Calculated properties

formula	symmetry	method	result
AgCdRbS₂	P2/c	DFT (PBEsol)	unit-cell volume 261.8 Å³; number of atoms in the cell 10; volume per atom 26.18 Å³
InLa₄Zn₂	R3̄m	r²SCAN+SOC	cell volume (hexagonal axes) 626.4 Å³; number of formula units Z 3
B₄Co₄La₇LiNaZn₄	I4mm	r²SCAN+rVV10	conventional cell volume (42 atoms) 873.2 Å³
Pt₃Si₆Ti	P3m1	MACE-MPA-0 (machine-learned potential)	cell volume (10 atoms) 162.7 Å³